Simulation summary

hexagonal molybdenum phosphide; PET-MAD-S 1.6 (machine-learned potential); unit cell volume (Z = 1): 28.84 Å³
BiNbC2 (R3m); PBE+D3(BJ); unit cell volume (hexagonal axes, Z = 3): 220.1 Å³
BiSbSe<sub>3</sub> (P2<sub>1</sub>/m); r²SCAN; unit cell volume: 307.9 Å³; number of formula units Z: 2
Pb3ZrNb2O9 (P4/mmm); GGA-PBEsol; unit cell volume: 202.7 Å³; number of atoms in the cell: 15
PoCl<sub>2</sub> (Fm-3m); HSE; unit cell volume: 340.0 Å³; number of formula units Z: 4
C<sub>5</sub>Si<sub>7</sub> (Cm); GFN1-xTB (tight binding); unit cell volume (Z = 2): 325.3 Å³
RbHg<sub>2</sub>NpBr<sub>8</sub> (P-1); r2SCAN+rVV10; unit cell volume (12 atoms): 421.0 Å³
LaBiSe (P4/nmm); r²SCAN; unit cell volume: 178.7 Å³; number of atoms in the cell: 6
Y2TiMoO8 (I-4); HSE; unit cell volume (Z = 2): 289.9 Å³
Ba<sub>2</sub>AuGa (R3m); r2SCAN+rVV10; unit cell volume (hexagonal axes, Z = 3): 478.6 Å³
LiAgIn<sub>2</sub>Te<sub>4</sub> (I-4); r2SCAN+D3(BJ); unit cell volume: 527.6 Å³; number of formula units Z: 2; volume per atom: 32.98 Å³
Cs3Sc3NpS8 (R-3m); r2SCAN+rVV10; unit cell volume (hexagonal axes): 1239 Å³; number of formula units Z: 3